When La₂Sb₂O₇ (P1, #1) is calculated with r2SCAN, the cell volume is 166.2 Å³ and the number of atoms in the cell is 11.